{"compound": "Sn2TeSe6", "space_group": "C2/m", "method": "HSE06 hybrid DFT", "theoretical smallest direct gap [eV]": 1.401}
{"compound": "Bi5Cu2O12", "space_group": "C2/m, #12", "method": "r2SCAN+U", "states at Fermi level with spin-orbit coupling [per eV per atom]": 0.21}
{"compound": "zinc-blende CdSe", "method": "r2SCAN and r2SCAN+rVV10", "remark": "signs depend on the cell's orientation", "Pockels coefficient (r41) [pm/V]": -4.03}
{"compound": "MgHg3S2Te2", "space_group": "R3m, #160", "method": "r2SCAN meta-GGA", "lowest optical phonon at the zone centre (negative if imaginary) [cm⁻¹]": 17.18}
{"compound": "CsPbI3", "space_group": "Cmcm, #63", "method": "DFT (PBEsol)", "lowest optical phonon at the zone centre (negative if imaginary) [cm⁻¹]": 22.43, "mean electronic relative permittivity": 5.271, "long-wavelength refractive index (mean over directions)": 2.296, "measured": "CsPbI3 (phase not stated): refractive index = 2.46 (at 435 nm)"}
{"compound": "HfBe2", "space_group": "P6_3/mmc, #194", "method": "r2SCAN meta-GGA", "density [g/cm³]": 8.33, "cohesive energy [eV/atom]": 4.86, "states at Fermi level [per eV per atom]": 0.216, "measured": "HfBe2 (P6/mmm): density = 8.322 g/cm³ (X-ray density)"}
{"compound": "Ba5V2.5Cr2.5O14", "space_group": "P-3m1, #164", "system": "chemically disordered alloy", "method": "r2SCAN+U", "remark": "The cell didn't keep the structure that is given, since the atoms of one kind of site moved 0.15 Å together, so its values are those of a distorted form", "formation energy [eV/atom]": -2.81}
{"compound": "Sr3Ga2Si2", "space_group": "Immm", "method": "r2SCAN meta-GGA", "daylight through a 10 nm film [%]": 29, "width of hyperbolic range [eV]": 0.48, "mean interband ε2 from 800 to 2500 nm": 7.8}
{"compound": "LiNb0.125Ta0.875O3", "space_group": "R3c, #161", "system": "chemically disordered alloy", "method": "HSE06 hybrid DFT", "theoretical band gap with spin-orbit coupling [eV]": 5.17, "theoretical least direct gap [eV]": 5.27, "theoretical gap bowing [eV]": 1.28, "bowing with spin-orbit coupling [eV]": 0.95}
{"compound": "VFe5Al2", "space_group": "I4/mmm", "method": "r2SCAN meta-GGA", "interband ε2 (0.5 eV)": 63, "interband ε2 (0.75 eV)": 42, "interband ε2 (1 eV)": 34, "interband ε2 (1.25 eV)": 29, "interband ε2 (1.5 eV)": 24, "interband ε2 (2 eV)": 24}
{"compound": "Sn2Ge4SiC", "space_group": "Fmm2, #42", "system": "uniaxial strain ε = +2.4% along [001]", "method": "HSE06 hybrid DFT", "lowest optical phonon at the zone centre (negative if imaginary) [cm⁻¹]": 84.38}
{"compound": "Tl2MnNp2Se6", "space_group": "C2/m, #12", "method": "r2SCAN+rVV10", "electron mass (at 9° from a) [m_e]": 8.1, "electron mass (along b) [m_e]": 9.9, "electron mass (at 9° from the normal to the ab plane) [m_e]": 23}